Calculated properties

Formula, Symmetry, System, Theory, Remark, Result
monoclinic ZrCa3Si2O9, P2_1/c, "La dopant on a Ca site (La_Ca), site 4e at 0.12 0.17 0.09", r²SCAN with HSE06 band edges, -, unpaired electron count at charge +1 0.00; unpaired electron count at charge 0 1; unpaired electron count at charge -1 0.00; unpaired electron count at charge -2 1
triclinic Cd(CH4N2S)2(SCN)2·2H2O, P-1, "vacancy on the N sublattice (V_N), site 2i at 0.31 0.15 0.08", r²SCAN+rVV10 with HSE06 band edges, -, unpaired electron count at charge +1 0.00; unpaired electron count at charge 0 1; unpaired electron count at charge -1 0.00; unpaired electron count at charge -2 1; unpaired electron count at charge -3 0.00
beta-potassium carbonate, -, "Sr dopant on a K site (Sr_K), site 4a at 0 0 0", r²SCAN with HSE06 band edges, further charges may be stable, unpaired electron count at charge +1 0.00; unpaired electron count at charge 0 1
C4H4BrN2NaO3, C2/c, "C vacancy, site 8f at 0.21 0.05 0.67", r²SCAN+rVV10 with HSE06 band edges, -, unpaired electron count at charge +2 0.00; unpaired electron count at charge 0 0.00; unpaired electron count at charge -1 1
Sr5Ga6O14, P21/c, "N on O's site, site 4e at 0.34 0.24 0.64", r²SCAN with HSE06 band edges, -, unpaired electron count at charge +3 0.00; unpaired electron count at charge +2 1; unpaired electron count at charge +1 0.00; unpaired electron count at charge 0 1; unpaired electron count at charge -1 0.00
C4H2Cl2N4O2, C2/c, "H vacancy, site 8f at 0.1 0.07 0.01", r²SCAN+rVV10 with HSE06 band edges, -, unpaired electron count at charge +1 0.00; unpaired electron count at charge 0 1; unpaired electron count at charge -1 0.00
Ag2Al2Se3S, "C2, no. 5", cerium dopant on a silver site, r²SCAN with HSE06 band edges, -, unpaired electron count at charge +2 1; unpaired electron count at charge +1 2; unpaired electron count at charge 0 1
hexagonal CuLa3SiSe7, P6_3, Cr dopant on a Cu site (Cr_Cu), r²SCAN+rVV10 with HSE06 band edges, -, unpaired electron count at charge +2 3; unpaired electron count at charge +1 4; unpaired electron count at charge 0 5
NaP15, P-1, "Se on P's site, site 2i at 0.11 0.91 0.35", r²SCAN+rVV10 with HSE06 band edges, -, unpaired electron count at charge +1 0.00; unpaired electron count at charge 0 1; unpaired electron count at charge -1 0.00
SrAu2O4, I41/a, O vacancy, r²SCAN with HSE06 band edges, -, unpaired electron count at charge 0 0.00; unpaired electron count at charge -1 1; unpaired electron count at charge -2 0.00
tetragonal AgBaSeF, P4/nmm, La dopant on a Ba site (La_Ba), r²SCAN with HSE06 band edges, further charges may be stable, unpaired electron count at charge +1 0.00; unpaired electron count at charge 0 1
orthorhombic ScOCl (scandium oxychloride), Pmmn, Mg dopant on a Sc site (Mg_Sc), r²SCAN+rVV10 with HSE06 band edges, further charges may be stable, unpaired electron count at charge 0 1; unpaired electron count at charge -1 0.00
monoclinic ICl3 (iodine trichloride), P2_1/c, "O dopant on a Cl site (O_Cl), site 4e at 0.25 0.75 0.3", r²SCAN+rVV10 with HSE06 band edges, -, unpaired electron count at charge +1 0.00; unpaired electron count at charge 0 1; unpaired electron count at charge -1 0.00
rhombohedral AuOF, R-3, Cl dopant on an O site (Cl_O), r²SCAN with HSE06 band edges, further charges may be stable, unpaired electron count at charge +1 0.00; unpaired electron count at charge 0 1
PrOBr, P4/nmm, O on Br's site, r²SCAN+rVV10 with HSE06 band edges, -, unpaired electron count at charge +1 0.00; unpaired electron count at charge 0 1; unpaired electron count at charge -1 0.00
tetragonal V2ZrCaO8, I-4m2, "Mo dopant on a vanadium site (Mo_V), site 2b at 0 0 0.5", r²SCAN with HSE06 band edges, further charges may be stable, unpaired electron count at charge +1 0.00; unpaired electron count at charge 0 1